- Mg6In5Al in Immm, no. 71: r²SCAN ε′(633 nm) -30, Im(ε) at 633 nm 36
- HgBiAs in R3m, no. 160: r2SCAN+rVV10 ε′(633 nm) 19, Im(ε) at 633 nm 20
- Y3CuIn5 in P-62m, no. 189: r²SCAN ε′(633 nm) 3.2, Im(ε) at 633 nm 19
- Mg2PdAu in P4/mmm: r²SCAN ε′(633 nm) -17, Im(ε) at 633 nm 7.9
- Mg2ZrRh3 in P-3m1, no. 164: r²SCAN ε′(633 nm) -2.0, Im(ε) at 633 nm 18
- Ca2AuGa7 in P-4m2, no. 115: r²SCAN ε′(633 nm) 0.15, Im(ε) at 633 nm 28
- Nb4AuC2Se in P-6m2, no. 187: r²SCAN ε′(633 nm) -0.55, Im(ε) at 633 nm 19
- Ag3Ga in P-6m2: r²SCAN ε′(633 nm) -25, Im(ε) at 633 nm 9.4
- ordered Mg0.5Zn0.5Pt in P4/mmm, no. 123: r²SCAN ε′(633 nm) -7.3, Im(ε) at 633 nm 17
- Sc4CN in P2/m, no. 10: r²SCAN ε′(633 nm) 2.4, Im(ε) at 633 nm 4.7
- Sc2VB6 in P6/mmm, no. 191: r²SCAN ε′(633 nm) 4.7, Im(ε) at 633 nm 19
- NiPdS4 in C2/c, no. 15: r2SCAN+rVV10 ε′(633 nm) 5.1, Im(ε) at 633 nm 9.2
- ScMn3Ge2 in P63/mmc, no. 194: r²SCAN ε′(633 nm) 3.7, Im(ε) at 633 nm 17
- Ru5PdGa6 in Immm: r²SCAN ε′(633 nm) 4.9, Im(ε) at 633 nm 11
- WNi2Ir in I-4m2, no. 119: r²SCAN ε′(633 nm) 9.9, Im(ε) at 633 nm 32
- Nb5Pt3 in Cmmm: r²SCAN ε′(633 nm) -5.5, Im(ε) at 633 nm 27
- Hf2Fe3Ir in R-3m, no. 166: r²SCAN ε′(633 nm) -1.5, Im(ε) at 633 nm 32
- Pd2Ag3 in P21/m, no. 11: r²SCAN ε′(633 nm) -7.9, Im(ε) at 633 nm 16
- PdRhTe4 in P2/m, no. 10: r2SCAN+rVV10 ε′(633 nm) -6.5, Im(ε) at 633 nm 27
- Zr4PtAl in I422, no. 97: r²SCAN ε′(633 nm) -8.0, Im(ε) at 633 nm 17
- Sr7Au3 in P63mc, no. 186: r²SCAN ε′(633 nm) -9.3, Im(ε) at 633 nm 9.8
- AuZn6Ga2 in Immm: r²SCAN ε′(633 nm) -17, Im(ε) at 633 nm 15
- RhPt2Zn in Cmmm: r²SCAN ε′(633 nm) -16, Im(ε) at 633 nm 20
- La3CoGa10 in Pmmm: r²SCAN ε′(633 nm) 4.2, Im(ε) at 633 nm 23
- Sr2Pd2Au15 in R-3m, no. 166: r²SCAN ε′(633 nm) -8.0, Im(ε) at 633 nm 15
- Mg2Pt5ZnB2 in P4/mbm, no. 127: r²SCAN ε′(633 nm) -2.7, Im(ε) at 633 nm 18
- IrSn3Ge in C2/m: r²SCAN ε′(633 nm) 4.9, Im(ε) at 633 nm 35
- Ca2PdBi2 in C2/m: r2SCAN+rVV10 ε′(633 nm) 1.7, Im(ε) at 633 nm 8.7
- TiMnCu4In2 in P4/mmm, no. 123: r²SCAN ε′(633 nm) 4.3, Im(ε) at 633 nm 16
- Y3Pd3Al8 in C2/m, no. 12: r²SCAN ε′(633 nm) -3.6, Im(ε) at 633 nm 22
- Sr2PdPtN in P4/mmm, no. 123: r²SCAN ε′(633 nm) 1.0, Im(ε) at 633 nm 14
- Pd2Zn3Al in C2/c: r²SCAN ε′(633 nm) -8.0, Im(ε) at 633 nm 14